{"compound": "ScI2Cl", "space_group": "C2/m", "system": "Mg on Sc's site", "method": "r²SCAN+rVV10, against HSE06's band edges", "deepest defect level measured from the nearest band edge [eV]": 0.74, "defect acceptor level above the valence band edge [eV]": 0.74}
{"compound": "orthorhombic As1 S1", "space_group": "Pbcn, No. 60", "system": "interstitial hydrogen", "method": "r²SCAN+rVV10, against HSE06's band edges", "deepest defect level measured from the nearest band edge [eV]": 0.40, "donor transition level below the conduction band minimum [eV]": 0.40, "defect acceptor level above the valence band edge [eV]": 0.81, "defect formation energy of interstitial hydrogen in the +1 charge state for E_F at the top of the valence band [eV]": 0.67}